First-principles data

With r2SCAN+D3(BJ)-ATM, we obtain for Zr2Pd2LiAg intermetallic [Amm2, orthorhombic] a conventional cell volume of 209.4 Å³ and a number of formula units Z of 2.
Calculations on Cd4SSe3 [Cm] with AM05 yield a conventional cell volume (16 atoms) of 443.1 Å³ and a volume per atom of 27.70 Å³.
With GGA-PBEsol, we obtain for cristobalite-type germanium(IV) oxide [P41212, tetragonal] a conventional cell volume of 178.2 Å³ and a number of atoms in the cell of 12.
Calculations on Ti2TaCr [P4/mmm] with r²SCAN yield a conventional cell volume of 62.81 Å³ and a number of atoms in the cell of 4.
Calculations on indium gallium sulfide (InGaS3) [P63/mmc, hexagonal] with GGA-PBEsol yield a conventional cell volume (Z = 2) of 210.8 Å³.
Calculations on zinc nickel cobalt oxide (Zn7Ni8CoO16) [R-3m, rhombohedral] with r2SCAN+U yield a conventional cell volume (hexagonal axes, 96 atoms) of 906.2 Å³.
With LDA+U, we obtain for zinc-blende ZnSe [F-43m, cubic] a conventional cell volume of 169.7 Å³ and a number of atoms in the cell of 8.
With r2SCAN-L, we obtain for ScSbSe [I4/mmm] a conventional cell volume of 277.2 Å³, a number of formula units Z of 4 and a volume per atom of 23.10 Å³.
Calculations on niobium gallium carbide (Nb4Ga2C) [Fd-3m, cubic] with r²SCAN yield a conventional cell volume of 1699 Å³, a number of atoms in the cell of 112 and a volume per atom of 15.17 Å³.
With HSEsol, we obtain for Ti2Co4Al3 [P-3m1] a conventional cell volume of 114.6 Å³ and a number of formula units Z of 1.
Calculations on L12 TaRh3 with SevenNet-0 (machine-learned potential) yield a conventional cell volume (Z = 1) of 59.51 Å³ and a volume per atom of 14.88 Å³.
With r2SCAN+rVV10, we obtain for LiYTeS [R3m, rhombohedral] a conventional cell volume (hexagonal axes) of 288.7 Å³, a number of atoms in the cell of 12 and a volume per atom of 24.06 Å³.
With PBEsol+D3, we obtain for AlSCl [P21/m, monoclinic] a conventional cell volume of 133.9 Å³ and a number of formula units Z of 2.
Calculations on titanium zirconium germanide (TiZrGe) [Ima2, orthorhombic] with GGA-PBEsol yield a conventional cell volume (12 atoms) of 212.4 Å³.
Calculations on rubidium thallium lutetium chloride (Rb2TlLuCl6) [P4/mmm, tetragonal] with GGA-PBEsol yield a conventional cell volume of 346.5 Å³ and a number of atoms in the cell of 10.
Calculations on ordered InAs0.25Sb0.75 [Pmm2, orthorhombic] with PET-OMat-S (machine-learned potential) yield a conventional cell volume (8 atoms) of 277.8 Å³ and a volume per atom of 34.73 Å³.